- spinel Mg2GeO4, electrons in the conduction band: PBEsol on HSE06 bands drift mobility at 300 K 290 cm²/(V s), weighted mobility at 300 K 59 cm²/(V s), diffusion coefficient at 300 K 7.5 cm²/s, momentum relaxation time at 300 K 58 fs, acoustic branches share of resistance to nearest 5 percent 0.00, conductivity mass at 300 K 0.36 m_e